Simulation summary

Within r²SCAN+U+rVV10, CsNaMnI4 (I222, no. 23) is found to have a density of 3.82 g/cm³ and an energy above competing phases of 58 meV/atom.